{"formula": "KHSeO₃", "sg": "P1̄", "case": "O-site Cl (Cl_O) (next to 1 H and 1 Se), 1 out of 12", "xc": "mBEEF", "calculated gap between filled and empty levels [eV]": 1.443}
{"formula": "Cs₂CdSnTeSe₃", "sg": "Cm", "case": "in the Cs₂ZnSnTeSe₃ lattice", "xc": "DFT-HSE06", "mean distance to the nearest neighbour [Å]": 2.839, "mean distance from the Cd site to its 4 nearest neighbours [Å]": 2.741}
{"formula": "Hf₂RuAl₃", "sg": "R3̄m", "xc": "DFT-r2SCAN", "reflectance (450 nm) [%]": 47, "reflectance (550 nm) [%]": 52, "reflectance (633 nm) [%]": 56, "reflectance (650 nm) [%]": 57}
{"formula": "C₅H₇BClNO₂", "sg": "Pc", "xc": "r2SCAN+rVV10", "formation energy [eV per atom]": -0.6}
{"formula": "NiZn₃", "sg": "P6₃/mmc", "xc": "DFT-r2SCAN", "bulk modulus [GPa]": 134}
{"formula": "P63/mmc MoSe2(0001) on R-3m Ba3V2O8(0001)", "xc": "r2SCAN+rVV10", "work of separation [J/m²]": 0.331, "shortest distance across [Å]": 3.58, "interface dipole [eV]": 0.447}
{"formula": "SrZn4Ge3", "sg": "P4/mmm", "xc": "DFT-HSE06", "calculated band gap [eV]": 0.0}
{"formula": "Bi₅SbSe₃Te₆", "sg": "Cm", "xc": "r2SCAN+D3(BJ)", "electron effective mass [electron masses]": 0.13}
{"formula": "ScTiNb", "sg": "P4/nmm", "xc": "DFT-r2SCAN", "largest spin moment within a sphere [μB]": 0.96}
{"formula": "Ta3Ru3Pd2", "sg": "Pmmm", "case": "-0.75% biaxial strain in the (100) plane", "xc": "DFT-r2SCAN", "lattice constant a [Å]": 3.897, "lattice constant b [Å]": 3.922, "lattice constant c [Å]": 7.984, "density [g/cm³]": 14.41, "mean distance to the nearest neighbour [Å]": 2.709, "shortest distance from Ta to its first shell of neighbours [Å]": 2.655}
{"formula": "AlSb", "case": "Sb self-interstitial (Sbᵢ)", "xc": "DFT-HSE06", "transition level above valence band (+3/+1) [eV]": 0.20, "transition level below conduction band (+3/+1) [eV]": 1.56, "transition level above valence band (+1/0) [eV]": 0.72, "transition level below conduction band (+1/0) [eV]": 1.04, "transition level above valence band (0/-1) [eV]": 0.91, "transition level below conduction band (0/-1) [eV]": 0.86}
{"formula": "Gd₂Mo₃O₁₂", "sg": "C2/c", "xc": "DFT-r2SCAN", "elastic constant (C11) [GPa]": 115, "elastic constant (C12) [GPa]": 33.0, "elastic constant (C13) [GPa]": 78.9, "elastic constant (C22) [GPa]": 122, "elastic constant (C23) [GPa]": 58.2, "elastic constant (C33) [GPa]": 117}
{"formula": "YGa₂BO₆", "sg": "C2/c", "xc": "DFT-r2SCAN", "energy above hull [meV/atom]": 83, "cohesive energy [eV/atom]": 5.95, "density [g/cm³]": 4.87}
{"formula": "BaH₂(011) on Ba₃As₂O₈(011̄5)", "xc": "r2SCAN+rVV10 with HSE06 band edges", "valence offset (film less substrate) [eV]": 2.45}
{"formula": "TiMoB4", "sg": "Immm", "xc": "DFT-r2SCAN", "remark": "metallic, and in good metals electrons carry most of the heat", "bulk over shear modulus": 1.28, "longitudinal sound speed [km/s]": 9.94, "transverse sound speed [km/s]": 6.15, "mean sound speed [km/s]": 6.78, "Debye temperature [K]": 987, "minimum lattice thermal conductivity [W/(m K)]": 3.0}
{"formula": "K₂HgO₂(101) on a MgF₂(100) substrate, coincidence cell 2", "xc": "r2SCAN+rVV10", "work of separation [J/m²]": 0.399, "shortest distance across [Å]": 2.01, "interface dipole [eV]": -3.12}
{"formula": "Sr₃Ca₃As₄P₂", "sg": "P6̄2m", "case": "neutral missing Sr atom (v_Sr), vs. pure elements, 36 atoms/cell", "xc": "DFT-r2SCAN", "formation energy [eV]": 4.5}
{"formula": "TeOF₂", "sg": "Pnna", "xc": "r2SCAN+rVV10 shifted to the HSE06 gap", "refractive index at 589 nm (along a)": 1.81, "refractive index at 589 nm (along b)": 1.83, "refractive index at 589 nm (along c)": 1.73}
{"formula": "K₂FeTeO₆", "sg": "R3̄m", "xc": "DFT-HSE06", "calculated least direct gap [eV]": 0.12}
{"formula": "HfZrP₂", "sg": "P3̄m1", "xc": "DFT-r2SCAN", "states at the Fermi level [per eV per atom]": 0.29}
{"formula": "Al₄As₂O₉", "sg": "Pbam", "case": "negative charge carriers (e⁻)", "xc": "r2SCAN + SOC", "highest power factor over relaxation time (300 K) [×10¹⁰ W/(m K² s)]": 4.2, "highest power factor over relaxation time (600 K) [×10¹⁰ W/(m K² s)]": 11, "highest power factor over relaxation time (900 K) [×10¹⁰ W/(m K² s)]": 20}
{"formula": "ScMg₂Zn", "sg": "Cmcm", "xc": "DFT-r2SCAN", "nearest neighbours (Sc–Zn) [Å]": 2.89, "nearest neighbours (Mg–Mg) [Å]": 2.93}
{"formula": "Ni₃GeS₅", "sg": "P2₁/m", "xc": "r2SCAN+rVV10", "magnetic moment [μB per atom]": 0.0}
{"formula": "Co₂Al₉(101) on a KCuO₂(110) substrate", "xc": "r2SCAN+rVV10", "shortest distance across [Å]": 1.71, "interface dipole [eV]": 1.50}